Simulation summary

Within r2SCAN+rVV10, V2SnBr6 [P-31c] is found to have an E_f of -1.07 eV atom⁻¹.
pyrite-type CuS2 was studied in r2SCAN, where its superconducting gap variation over the Fermi surface (r2SCAN) equals 27 %, its coherence length ξ of the defect-free superconductor equals 303 nm, its r2SCAN London penetration depth λL in the clean limit equals 55 nm, its λep⟨(ħω)²⟩ with the r²SCAN functional equals 271 meV² and its α²F-weighted log-average phonon energy from r2SCAN equals 17.9 meV.
Within r2SCAN, InAg2Cs3F9 [P-3m1] is found to have a ρ × λ (worst axis) of 238 ×10⁻¹⁶ Ω m² and a transport spin polarization of -100 %.
MnNiAg2O4 [P2/m] was studied in r2SCAN+U, where its B0 equals 153 GPa.
Cobalt hopping between interstitial positions in TiSrO3 [I4/mcm] (tetragonal, charge state +3, unpaired electrons: 2) was studied in HSE06 (remark: If the spin changes on the way, to 4 unpaired electrons, the barrier in HSE06 could be as low as 1.76 eV), where its 3D migration barrier equals 1.89 eV.
Within r2SCAN+rVV10, P213 PtAl(110) on Pnma TlF3(101) is found to have a minimum distance across the interface d_min of 1.67 angstrom and an interface dipole potential of -1.95 eV.
ZrOs on 3C-SiC(110) was studied in r2SCAN with HSE06 band edges (remark: this method failed its lab check), where its electron Schottky barrier equals 0.63 eV and its hole Schottky barrier equals 1.60 eV.
Within r2SCAN+U, CsNiPdF5 [Imma] (at 300 K) is found to have a κL along a in a single 100 nm grain of 0.60 W/m-K, a single-grain lattice thermal conductivity κl (b axis, 100 nm grain) of 1.3 W/m-K and a lattice thermal conductivity κL of an individual 100 nm crystallite along the c axis of 1.2 W/m-K.
P-4m2 Si3Ge(112) [diamond structure (110)] on Cmcm Sr2Ta2O7(010) was studied in r2SCAN+rVV10 with HSE06 band edges, where its valence band lineup (Si3Ge measured from Sr2Ta2O7) equals 3.68 eV and its conduction band lineup (Si3Ge measured from Sr2Ta2O7) equals 0.15 eV.
Within PBEsol, Pd2MgCa2 [Immm] (ε_biax = +2.4% in the (001) plane) is found to have a lowest zone-center optical phonon frequency (negative if imaginary) of 97.13 1/cm.
PaBa2O3N [Immm] was studied in r2SCAN, where its per-atom electron population of the occupied O(2p) states equals 4.9, its band center ε_2p − E_VBM of occupied O states equals -3.26 eV, its per-atom electron population of the occupied N(2p) states equals 4.0 and its band center ε_2p − E_VBM of occupied N states equals -1.89 eV.
Within HSE06+SOC, RuBr3 [Pmmn] is found to have an intrinsic carrier concentration at 600 K of 1.9e+16 cm⁻³ and an intrinsic carrier concentration at 900 K of 1.1e+18 cm⁻³.
Li3Co(BO3)2 [P-1] was studied in r2SCAN+U, where its principal EFG component Vzz at the Co site equals 15.2 ×10²¹ V/m², its asymmetry parameter of the electric field gradient at Co equals 0.35, its absolute value of eQV_zz/h at the cobalt nucleus equals 155 MHz and its highest Co NQR frequency equals 32.8 MHz.
Ca4P2Te [I-42d] was studied in HSE06, where its calculated band gap Eg equals 2.41 eV.
Within r2SCAN, Ba3P2O8 [R-3m] is found to have a total (electronic + ionic) dielectric constant of 13.7.
WVNbTa [F-43m] was studied in r2SCAN, where its average DOS within approximately ±0.2 eV of the Fermi level equals 1.228 states/eV per atom and its Fermi velocity averaged over the Fermi surface equals 5.153 10⁵ m/s.
AlZnFe14 [P4/mmm] was studied in r2SCAN, where its modulus of elasticity in shear equals 55.2 GPa, its elastic modulus (E) equals 149 GPa, its transverse contraction ratio equals 0.35, its mass density equals 7.63 g/cm^3, its B equals 163 GPa and its universal elastic anisotropy (AU) equals 5.6.
KCa4(BO3)3 [Ama2] was studied in r2SCAN, where its calculated band gap Eg equals 5.42 eV.
Within WC, InScS2 [R-3m] is found to have a lowest zone-center optical phonon frequency (negative if imaginary) of 61.62 1/cm.
Eu2SiSe4 [P21/m] was studied in r2SCAN+rVV10, where its conduction-band effective mass at 2° from the c axis equals 0.38 m_e, its effective electron mass in the b direction equals 0.57 m_e and its electron effective mass at 2° from the normal to the bc plane equals 0.64 m_e.
A scandium-on-tungsten antisite defect in WScN3 [P21/m] (atomic chemical potentials pinned by the products of host decomposition) was studied in r2SCAN with HSE06 band edges (remark: further charges may be stable), where its formation energy at the VBM for charge state +2 equals 0.71 eV, its formation energy at the VBM for charge state +1 equals 2.04 eV, its formation energy at the VBM for charge state 0 equals 3.70 eV, its formation energy at the VBM for charge state -1 equals 5.26 eV and its formation energy at the VBM for charge state -2 equals 7.17 eV.
Within rev-vdW-DF2, ordered AlTe0.25Se0.25S0.5 [R3m] is found to have a calculated minimum vertical band gap of 1.090 eV.
ordered MoSe0.5S1.5 [P-6m2] was studied in r2SCAN+SOC (remark: The undoped crystal's own electrons and holes change the coefficient by 10 μV/K or more up to 10¹⁹ per cm³ at 900 K, and the second set's often at heavier doping and lower temperature too. Those values hang on the gap, and on giving electrons and holes the same relaxation time. r2SCAN usually makes a gap too narrow), where its undoped thermopower S at 900 K with relaxation time inversely proportional to the DOS equals 65 μV/K.
A neutral indium-on-magnesium antisite defect (site 5 of 5) in ordered Mg3In0.75Ga0.25 [P4/mmm] (supercell of 32 atoms) was studied in TM, where its average DOS within approximately ±0.4 eV of the Fermi level equals 0.406 states/eV per atom.